Computed values

Within r²SCAN+rVV10, Na2LiTaS4 in P-42m is found to have a conventional cell volume of 281.1 Å³, a number of atoms in the cell of 8 and a volume per atom of 35.14 Å³.
Within GGA-PBEsol, SnSi2Ge3 in C2221 is found to have a unit cell volume (24 atoms) of 563.9 Å³.
Within r²SCAN, La2SiB7 in Pmc2_1 is found to have a volume of the conventional unit cell (Z = 2) of 244.0 Å³.
Within r²SCAN, La3CoAl3Sn2 in P-62m is found to have a volume of the conventional unit cell (Z = 1) of 221.3 Å³.